DFT results

Within PBEsol, Hg2SSe (space group Cc) is found to have a unit cell volume of 871.7 Å³, a number of formula units Z of 8 and a volume per atom of 27.24 Å³.